Computed values

r2SCAN run on Ac2HgF8 in C2/m finished: electric field gradient Vzz at Ac = 10.8 ×10²¹ V/m²